Computed values

Calculations on GaSbZr6 [No. 200] with mBEEF yield a unit cell volume of 169.7 Å³ and a number of atoms in the cell of 8.

With DFT-r2SCAN, we obtain for Mo5WCo2 [P-4m2] a unit cell volume of 116.2 Å³ and a number of formula units Z of 1.

With DFT-r2SCAN, we obtain for MgCd2ZnTe4 [P3m1] a volume of the unit cell of 265.5 Å³ and a number of formula units Z of 1.

Calculations on Na2PdPtP2S8 [Fmmm] with r²SCAN+D3(BJ)-ATM yield a cell volume V (Z = 4) of 1287 Å³ and a volume per atom of 22.97 Å³.

Calculations on marcasite-type FeSe2 [No. 58] with PET-OMat-S (machine-learned potential) yield a volume of the unit cell of 99.56 Å³ and a number of atoms in the cell of 6.

With DFT-r2SCAN, we obtain for Ga2(HPO3)3·4H2O [No. 4] a cell volume of 583.5 Å³ and a number of formula units Z of 2.

Calculations on Ba40Bi16O15Ru [No. 107] with r²SCAN+rVV10 yield a unit cell volume of 4889 Å³ and a number of formula units Z of 2.

With MACE-MPA-0 (machine-learned potential), we obtain for CoRu [No. 166] a unit-cell volume (hexagonal axes) of 75.52 Å³ and a number of formula units Z of 3.

Calculations on fergusonite LuNbO4 with PBEsol0+SOC yield a unit cell volume of 276.8 Å³ and a number of formula units Z of 4.

With DFT-PBEsol, we obtain for Ga2S3 [No. 70] a conventional cell volume (80 atoms) of 1497 Å³ and a volume per atom of 18.71 Å³.

Calculations on MnP2V [No. 164] with DFT-PBE yield a unit cell volume of 52.07 Å³ and a number of formula units Z of 1.

Calculations on ZrTi3Ge2 [Fmm2] with DFT-HSE06 yield a unit cell volume of 409.4 Å³ and a number of formula units Z of 4.

Calculations on 2H-LiNbSe2 [No. 194] with DFT-HSE06 yield a conventional cell volume (Z = 2) of 143.0 Å³ and a volume per atom of 17.87 Å³.

With DFT-PBEsol, we obtain for Co2Yb [No. 141] (remark: doubtful) a volume of the unit cell of 171.9 Å³ and a number of formula units Z of 4.

With DFT-r2SCAN, we obtain for AuFe2Mn [No. 99] a unit cell volume (Z = 1) of 56.40 Å³ and a volume per atom of 14.10 Å³.

Calculations on Ac2CoO6Ti [No. 225] with r²SCAN+U yield a cell volume V of 508.4 Å³ and a number of formula units Z of 4.

Calculations on Mg3Ag6Zn [P21/m] with DFT-r2SCAN yield a unit cell volume of 346.4 Å³ and a number of formula units Z of 2.

With DFT-r2SCAN, we obtain for AlC3W4 [No. 194] a unit-cell volume of 187.7 Å³ and a number of atoms in the cell of 16.

With r²SCAN+rVV10, we obtain for C6H8ClNO3 [No. 14] a unit cell volume (Z = 4) of 758.5 Å³.

With PET-OMAD-S (machine-learned potential), we obtain for HgO2Sr [No. 166] a unit cell volume (hexagonal axes, Z = 3) of 238.0 Å³.

Calculations on CoFe2O4 [No. 227] with SevenNet-0 (machine-learned potential) yield a volume of the unit cell (56 atoms) of 625.9 Å³.

Calculations on Cl8InNaSr2 [No. 10] with r²SCAN+rVV10 yield a cell volume (Z = 1) of 342.4 Å³ and a volume per atom of 28.53 Å³.

Calculations on orthorhombic Li2NiO2 with DFT-PBEsol yield a unit-cell volume (Z = 2) of 91.56 Å³.

Calculations on AgAuSn2 [P4/mmm] with DFT-HSE06 yield a conventional cell volume (4 atoms) of 87.70 Å³.